Calculated properties

Compound & Functional & Remark & Electronic dielectric constant & Total static dielectric constant \\
\hline
Ta₂O₅-SiO₂ glass (molar ratio 78.6:21.4) & r2SCAN+rVV10 & a learned potential made the glass & 3.98 & 16.9 \\
Al₀.₅₂Hf₀.₃₈Si₀.₁O₀.₇N₀.₇ glass & r2SCAN+rVV10 & a learned potential made the glass & 4.52 & 15.3 \\